First-principles data

## chalcopyrite CdSnP2 in I-42d, +2.25% shear strain between [001] and [100]
hybrid DFT (HSE06) results
calculated smallest direct gap: 1.119 eV
energy relative to the unstrained cell: 1.783 meV/atom
shear stress: 0.996 GPa
expt.: unstrained CdSnP2 (I-42d): band gap 1.2 eV

## LiScS₂ in #164
LC-ωPBE results
calculated smallest direct gap: 8.619 eV

## In₃GaP₃As in #8, +2.4% biaxial strain in the (001) plane
hybrid DFT (HSE06) results
calculated smallest direct gap: 0.859 eV
energy relative to the unstrained cell: 10.52 meV/atom
mean in-plane stress, positive in tension: 2.757 GPa

## SrOBr in #12
ωB97X results
calculated smallest direct gap: 10.18 eV